compound; symmetry; method; remark; result
sodium sulfate; I-42m; DFT (r2SCAN); -; "volume of the unit cell 222.7 Å³; number of formula units Z 2"
YSc5Zn6; Immm; DFT (r2SCAN); -; "volume of the unit cell 459.8 Å³; number of atoms in the cell 24"
ScInN2; R-3m; DFT (r2SCAN); -; "volume of the unit cell (hexagonal axes) 144.9 Å³; number of formula units Z 3"
Ba3PBi; P-6m2; PBE+D3(BJ); -; "volume of the unit cell 241.9 Å³; number of formula units Z 1"
Pb3GeSn2; P3m1; DFT (PBE); -; volume of the unit cell (6 atoms) 225.6 Å³
aluminum oxyhydroxide; Pnma; DFT (r2SCAN); -; "volume of the unit cell 240.0 Å³; number of formula units Z 8; volume per atom 7.500 Å³"
InCuSn; F-43m; hybrid DFT (HSE06); -; volume of the unit cell (12 atoms) 261.3 Å³
RbMgSbI6; P312; PET-OMAD-S (machine-learned potential); -; volume of the unit cell (9 atoms) 406.0 Å³
Y3Co2Zn; P4/mmm; DFT (LDA); doubtful; volume of the unit cell (Z = 1) 110.4 Å³
MgSnO3; C2/m; SevenNet-0 (machine-learned potential); -; "volume of the unit cell (Z = 4) 255.1 Å³; volume per atom 12.75 Å³"
WMoO6; P4cc; DFT (PBEsol); -; "volume of the unit cell 215.5 Å³; number of atoms in the cell 16"
cubic sodium sulfide; -; DFT (r2SCAN); -; volume of the unit cell (12 atoms) 273.2 Å³
BeSnBi2; I4/mmm; r²SCAN+rVV10; -; "volume of the unit cell 208.6 Å³; number of formula units Z 2"
Mo2Ag2NiAl3; P4mm; EAM (force field); -; "volume of the unit cell 131.0 Å³; number of atoms in the cell 8"
rock-salt barium telluride; Fm-3m; DFT (PBE); -; "volume of the unit cell 352.7 Å³; number of formula units Z 4; volume per atom 44.09 Å³"
AuTaO4; P21/m; DFT (r2SCAN); -; "volume of the unit cell (12 atoms) 153.1 Å³; volume per atom 12.76 Å³"
Sm3MnGaS7; P63; DFT (PBE); -; "volume of the unit cell 521.3 Å³; number of formula units Z 2"
Cd2Sn2S3Te; Pmmm; DFT (PBE); -; volume of the unit cell (8 atoms) 197.2 Å³
Ca4Cd; P-1; r²SCAN+D3(BJ); -; volume of the unit cell (Z = 1) 180.7 Å³
Zn4Se3S; P-43m; PET-MAD-S 1.6 (machine-learned potential); -; volume of the unit cell (8 atoms) 175.4 Å³
Zn8TeSe7; F-43m; hybrid DFT (HSE06); -; "volume of the unit cell 1528 Å³; number of atoms in the cell 64"
tantalum diselenide; P-62c; r²SCAN+rVV10; -; volume of the unit cell (42 atoms) 971.9 Å³
MgZnO2; Pm; rigid-ion Morse (force field); -; "volume of the unit cell 142.6 Å³; number of atoms in the cell 12"
YNiCu; Pmma; DFT (r2SCAN); -; volume of the unit cell (Z = 2) 106.1 Å³
VMo4; R-3m; HISS; -; volume of the unit cell (hexagonal axes, 15 atoms) 222.0 Å³
(ClO2F)(ClOF3); Pnma; r²SCAN+rVV10; -; "volume of the unit cell (36 atoms) 529.2 Å³; volume per atom 14.70 Å³"
Ta2VPt; Ama2; DFT (PBEsol); -; volume of the unit cell (16 atoms) 253.4 Å³
NiIn4Ag; P4/mmm; MACE-MPA-0 (machine-learned potential); -; "volume of the unit cell 127.9 Å³; number of formula units Z 1"
trinickel tetrasulfide; Fd-3m; DFT (PBE); -; "volume of the unit cell 846.2 Å³; number of atoms in the cell 56"
LaO2; I41/amd; MS1; -; "volume of the unit cell 246.6 Å³; number of atoms in the cell 12"
Tm2PtCrO6; P21/c; PBE+U; -; "volume of the unit cell 232.2 Å³; number of formula units Z 2"
tetragonal BaTiO3; P4mm; rigid-ion Morse (force field); doubtful; "volume of the unit cell 64.12 Å³; number of atoms in the cell 5"